Computed values

crystal & space group & method & remark & result \\
\hline
full-Heusler Fe2NbGa & Fm-3m & r²SCAN & - & conventional cell volume (Z = 4) 216.5 Å³; volume per atom 13.53 Å³ \\
Mg1 Pt5 Sc1 Si2 & P4/mmm & r²SCAN & - & conventional cell volume 141.8 Å³; number of atoms in the cell 9; volume per atom 15.75 Å³ \\
As1 F6 In1 V1 & P3 & r²SCAN & doubtful: two programs disagree under PBEsol & conventional cell volume 179.9 Å³; number of formula units Z 1 \\
Co2 Pd13 Sc3 Ti2 & P4/mmm & r²SCAN & - & conventional cell volume 300.4 Å³; number of formula units Z 1; volume per atom 15.02 Å³ \\
bcc iron & - & HSEsol & - & conventional cell volume 23.80 Å³; number of atoms in the cell 2 \\
Cs1 Cu2 I3 & Cmcm & r²SCAN+rVV10 & - & conventional cell volume 820.1 Å³; number of formula units Z 4; volume per atom 34.17 Å³ \\
Li1 Mg1 O4 V1 & Cmcm & MS0 & - & conventional cell volume (28 atoms) 299.3 Å³ \\
Cu2ZnO3 & I-4m2 & r²SCAN & - & conventional cell volume 133.6 Å³; number of formula units Z 2 \\
Al2 B2 P3 Sb1 & R3m & HSE & - & conventional cell volume (hexagonal axes, Z = 3) 423.1 Å³ \\
zinc-blende GaAs & F-43m & RPBE+D3 & - & conventional cell volume (8 atoms) 189.0 Å³ \\
copper aluminum ditelluride & I-42d & r²SCAN+rVV10 & - & conventional cell volume 433.0 Å³; number of formula units Z 4 \\
CsCl-type VTc & - & r²SCAN & - & conventional cell volume 27.16 Å³; number of atoms in the cell 2; volume per atom 13.58 Å³ \\
Ge2 Hf1 N4 & C2/m & r²SCAN & - & conventional cell volume 685.4 Å³; number of formula units Z 8 \\
diniobium carbide & Pnnm & r²SCAN+D3(BJ)+SOC & - & conventional cell volume (Z = 2) 82.99 Å³ \\
Se8 Ti1 V3 & R-3m & r²SCAN+rVV10 & - & conventional cell volume (hexagonal axes, 36 atoms) 768.2 Å³; volume per atom 21.34 Å³ \\
As4 Hf1 Ni2 Pd2 Ti1 Zr1 & Pm & r²SCAN & - & conventional cell volume (Z = 1) 182.7 Å³ \\